Computed values

Ba2ZnO3 [Pnma] by r²SCAN+U, scaled to measurement (remark: relaxed in a mixed state, so perhaps too high) → Mn²⁺ emission energy (r2SCAN+U) 2.15 eV
SiO2 [I4/mcm] by r2SCAN → calculated E_gap 6.24 eV [experiment: SiO2 (amorphous): band gap 8.9 eV (approximate)]
CN3Nb4Ru4 [I4mm, no. 107] by r²SCAN+SOC → enthalpy of formation -0.61 eV atom⁻¹
Na4O8Pt3Ti [C2/m, no. 12], F_O defect, 8j position, fractional coordinates 0.04, 0.26, 0.32, at the defect's most favourable allowed chemical potentials by r²SCAN with HSE06 band edges → charge-state +1 formation energy (EF at the VB maximum) 0.43 eV, charge-state 0 formation energy (EF at the VB maximum) 1.60 eV, charge-state -1 formation energy (EF at the VB maximum) 2.85 eV
Hg0.6875Mg0.3125Se/Hg0.1875Mg0.8125S0.1875Se0.4375Te0.375 on CdSe(001) by HSE06+SOC → conduction band offset Ec(Hg0.1875Mg0.8125S0.1875Se0.4375Te0.375) − Ec(Hg0.6875Mg0.3125Se) 1.198 eV, valence band offset Ev(Hg0.6875Mg0.3125Se) − Ev(Hg0.1875Mg0.8125S0.1875Se0.4375Te0.375) 0.145 eV, calculated band gap Eg of Hg0.6875Mg0.3125Se 0.703 eV, calculated band gap Eg of Hg0.1875Mg0.8125S0.1875Se0.4375Te0.375 2.046 eV
Li3Sb2Sm [P-3m1, no. 164], V_Sm defect, at the allowed chemical potentials that minimize its formation energy by r²SCAN with HSE06 band edges (remark: further charges may be stable) → charge-state 0 formation energy (EF at the VB maximum) 1.50 eV, charge-state -1 formation energy (EF at the VB maximum) 1.51 eV, charge-state -2 formation energy (EF at the VB maximum) 1.53 eV, charge-state -3 formation energy (EF at the VB maximum) 1.57 eV
minyulite (KAl2(PO4)2F·4H2O), mobile holes (h⁺) by r²SCAN+SOC (remark: The holes are so heavy that they may hop rather than move in bands, which the calculation assumes) → 300 K Seebeck coefficient when doped to 1e+18 carriers per cubic centimeter 808 μV K⁻¹, 300 K Seebeck coefficient when doped to 1e+19 carriers per cubic centimeter 609 μV K⁻¹, 300 K Seebeck coefficient when doped to 1e+20 carriers per cubic centimeter 410 μV K⁻¹, 300 K Seebeck coefficient when doped to 1e+21 carriers per cubic centimeter 208 μV K⁻¹
As3B4Ga2Sb3 [P3m1, no. 156], +2% equibiaxial strain in (0001) by r2SCAN → lowest Γ-point phonon frequency excluding acoustic modes (imaginary reported as negative) 50.59 1/cm
MnNi10 [C2/m, no. 12], +2.4% [010] uniaxial strain by vdW-DF2 → net spin moment 0.78 μB per atom
BaO3Pt [P63/mmc, no. 194] by HSE06 (remark: doubtful) → calculated E_gap 3.56 eV
Co4CuGaS8 [F-43m, no. 216], temp. 300 K by r2SCAN → lattice thermal conductivity 21 W m-1 K-1, lattice thermal conductivity κ_pure of isotopically pure material 21 W m-1 K-1, lattice thermal conductivity κL for 100 nm grains 8.5 W m-1 K-1, lattice component of thermal diffusivity 9.1 mm²/s, isochoric heat capacity per unit volume 2.29 MJ/(m³ K), anharmonic phonon line width in % of frequency (heat-capacity-weighted average) 0.54
Ag2In2S5Zn [Cm, no. 8], H_i defect by r²SCAN with HSE06 band edges → (1+/0) thermodynamic transition level above the valence band edge 1.22 eV, (1+/0) thermodynamic transition level below the conduction band edge 0.02 eV